Computed values

HSE06 hybrid DFT predicts that lithiotantite (Ta3LiO8) has a theoretical E_g (direct) of 5.32 eV.